Formula & Symmetry & Method & Width of the hyperbolic region [eV] & ⟨ε2^inter⟩ (800–2500 nm) \\
\hline
ZnGa6Sn & P4/mmm, no. 123 & r2SCAN meta-GGA & 0.00 & 79 \\